First-principles data

compound, symmetry, case, method, remark, result
GeSi6C, P3m1, +0.5% biaxial strain in the (0001) plane, PET-MAD-S 1.6 (machine-learned potential), -, strain energy 0.588 meV atom⁻¹; ⟨σ∥⟩ (tension positive) 1.044 GPa
CaK2H3F, "Immm, No. 71", +1% biaxial strain parallel to (001), GGA-PBEsol, -, strain energy 0.651 meV atom⁻¹; ⟨σ∥⟩ (tension positive) 0.671 GPa
Co2Fe3Mn2, "Cm, No. 8", shear strain of +5.4% between the [010] and [001] directions, PET-OMat-S (machine-learned potential), -, strain energy 7.413 meV atom⁻¹; τ 3.893 GPa
Ga2BAs3, I-4m2, +1.5% biaxial strain in the (001) plane, PBEsol+D3(BJ), -, strain energy 3.897 meV atom⁻¹; ⟨σ∥⟩ (tension positive) 2.150 GPa
YCdRbBr5Cl, "P1, No. 1", +2% [001] uniaxial strain, GGA-PBEsol, -, strain energy 0.291 meV atom⁻¹; tension-positive uniaxial stress 0.129 GPa
Rh2O3(II)-type Fe2O3, -, -1.5% biaxial strain parallel to (100), rigid-ion Morse (force field), -, strain energy 6.033 meV atom⁻¹; ⟨σ∥⟩ (tension positive) -7.075 GPa
C2N2S2Se, Pnma, +3.6% biaxial strain in the (001) plane, MACE-MPA-0+D3(BJ) (machine-learned potential), -, strain energy 3.851 meV atom⁻¹; ⟨σ∥⟩ (tension positive) 0.834 GPa
ordered Ga0.25Al0.75N, "P3m1, No. 156", "uniaxial strain ∥ [0001]: +2.4%, transverse dimensions constant", r2SCAN meta-GGA, -, strain energy 7.293 meV atom⁻¹; tension-positive uniaxial stress 9.346 GPa
HfNbRuZn, I4/mmm, +3.38% shear strain between [001] and [110], MACE-MPA-0 (machine-learned potential), doubtful: it relaxed to a cell whose proportions differ from the given one's by over 8%, strain energy 2.569 meV atom⁻¹; τ 1.525 GPa
SrCaSc4O8, F-43m, +0.75% biaxial strain in the (110) plane, rigid-ion Morse (force field), -, strain energy 0.944 meV atom⁻¹; ⟨σ∥⟩ (tension positive) 1.455 GPa
hexagonal BN, -, -2.4% biaxial strain parallel to (0001), rev-vdW-DF2, -, strain energy 37.03 meV atom⁻¹; ⟨σ∥⟩ (tension positive) -29.00 GPa
PdPt5Ag2, Immm, "+1.6% uniaxial strain along [001], other dimensions held", EAM (force field), -, strain energy 3.329 meV atom⁻¹; tension-positive uniaxial stress 4.275 GPa